First-principles data

Task: estimate the PET-MAD-S 1.6 (machine-learned potential) result for ScAl2BSb4 (P3m1).
Answer: cell volume (8 atoms) 223.0 Å³

Task: estimate the PBE result for AlB3O6 (aluminum metaborate) (I212121, No. 24).
Answer: cell volume (40 atoms) 750.8 Å³

Task: estimate the r2SCAN result for ZnMoN2 (R3m, No. 160).
Answer: cell volume (hexagonal axes) 494.4 Å³ and number of atoms in the cell 48

Q: What does PBE+D3(BJ) give for HAlO2 (Pmmn, No. 59)?
A: The cell volume is 64.38 Å³ and the number of atoms in the cell is 8.